Calculated properties

The point defect Ti$_{Sr}$ in tetragonal strontium titanate was studied in HSE06 (remark: further charges may be stable; By its imaginary polar vibration the perfect crystal would distort at 0 K, and these numbers are for the undistorted form), where its (+/2+) CTL above the VBM equals 2.67 eV and its (+/2+) CTL below the CBM equals 0.72 eV. Within r²SCAN+rVV10 with HSE06 band edges, the point defect Ta$_{Cu}$ in AgCu$_2$Se$_4$Ta (space group No. 111) is found to have a (0/+) CTL above the VBM of 1.03 eV, a donor ionization energy (0/+) of 1.28 eV, an acceptor ionization energy (-/0) of 2.07 eV and a (-/0) CTL below the CBM of 0.24 eV. Within r²SCAN with HSE06 band edges, the point defect Mg$_{Zn}$ in Mg$_2$SSe$_2$Zn (space group No. 36) is found to have a (0/+) CTL above the VBM of 0.08 eV and a donor ionization energy (0/+) of 3.45 eV. Within r2SCAN, the O$_{N}$–O$_{N}$ center in gallium nitride (GaN) is found to have a (0/2+) CTL above the VBM of 2.52 eV. Within r²SCAN with HSE06 band edges, the point defect Br$_{S}$ in pyrite-type CdS$_2$ is found to have an acceptor ionization energy (-/0) of 0.69 eV and a (-/0) CTL below the CBM of 1.50 eV. The point defect Ni$_{i}$ in α-arsenic triselenide was studied in HSE06 (remark: further charges may be stable), where its (+/2+) CTL above the VBM equals 0.53 eV, its (+/2+) CTL below the CBM equals 1.54 eV, its (0/+) CTL above the VBM equals 1.37 eV and its donor ionization energy (0/+) equals 0.70 eV. Ge on B's site in Ag3BO3 (space group R-3c) was studied in r²SCAN with HSE06 band edges, where its (0/+) CTL above the VBM equals 1.06 eV, its donor ionization energy (0/+) equals 1.16 eV, its acceptor ionization energy (-/0) equals 1.63 eV and its (-/0) CTL below the CBM equals 0.59 eV. Within DD-RSH-CAM, the point defect V$_{O}$ in BaMoO$_6$Se (space group No. 14) (at (0.11, 0.61, 0.0) on a 4e lattice site) (remark: further charges may be stable; From another starting structure this defect rearranged the whole cell, so a lower form exists, its energies are upper limits, and its levels may be wrong) is found to have a (+/2+) CTL above the VBM of 2.94 eV, a (+/2+) CTL below the CBM of 2.87 eV, a (0/+) CTL above the VBM of 3.40 eV and a donor ionization energy (0/+) of 2.41 eV. Interstitial Cu in anatase TiO2 (space group I41/amd) was studied in DD-RSH-CAM (remark: further charges may be stable), where its (2+/3+) CTL above the VBM equals 0.88 eV, its (2+/3+) CTL below the CBM equals 3.76 eV, its (+/2+) CTL above the VBM equals 4.49 eV and its (+/2+) CTL below the CBM equals 0.15 eV. The point defect V$_{O}$ in Bi$_2$O$_6$PdZr (space group No. 5) (4c (0.09, 0.2, 0.3)) was studied in r²SCAN with HSE06 band edges (remark: further charges may be stable), where its (0/2+) CTL above the VBM equals 1.48 eV and its (0/2+) CTL below the CBM equals 1.14 eV. Within r²SCAN+rVV10 with HSE06 band edges, the point defect Fe$_{Ga}$ in Al$_3$GaSb$_4$ (space group No. 215) is found to have an acceptor ionization energy (-/0) of 0.52 eV and a (-/0) CTL below the CBM of 0.60 eV. Within r²SCAN with HSE06 band edges, the point defect Mn$_{Ca}$ in calcium nitride fluoride (Ca$_2$NF) (space group No. 227) is found to have a (2+/3+) CTL above the VBM of 0.01 eV, a (2+/3+) CTL below the CBM of 2.99 eV, a (+/2+) CTL above the VBM of 1.30 eV, a (+/2+) CTL below the CBM of 1.70 eV, a (0/+) CTL above the VBM of 1.65 eV and a donor ionization energy (0/+) of 1.35 eV.